DFT results

Crystal  Symmetry  System  Functional  Remark  Cleavage energy [J/m²]
NbSTe  R3m, No. 160  freestanding sheet, 3 layers  PBE+D3(BJ)  -  0.6
BiSbSTe₂  C2/m, No. 12  freestanding sheet, 2 layers  PET-OMat-S+D3(BJ) (machine-learned potential)  -  0.4
WMoS2Se2  Pm  sheet, 2 layers  r²SCAN+D3(BJ)  -  0.5
zinc indium sulfide (ZnIn₂S₄)  P6₃mc, No. 186  freestanding sheet, 1 layer  r²SCAN+D3(BJ)  -  0.6
rhombohedral bismuth selenide  -  freestanding sheet, 2 layers  PBE+D3(BJ)  -  0.4
YCl  R-3m  sheet, 2 layers  DFT (LDA)  doubtful: it includes the strain energy of another functional's geometry  0.1
HfTaSe2Te2  Pm  sheet, 1 layer  PBE+D3(BJ)  -  0.6
HfSeTe  P3m1  sheet, 4 layers  PBE+D3(BJ)  -  0.5
In₃Ga₃Se₂Te₄  Cm, No. 8  freestanding sheet, 2 layers  r²SCAN+D3(BJ)  -  0.2
TiAsCl  P3m1, No. 156  freestanding sheet, 1 layer  PBE+D3(BJ)  -  0.4
2H-tin disulfide  -  freestanding sheet, 2 layers  PBE+D3  -  0.3
lead bromide (PbBr₂)  P-3m1, No. 164  freestanding sheet, 2 layers  rev-vdW-DF2  -  0.2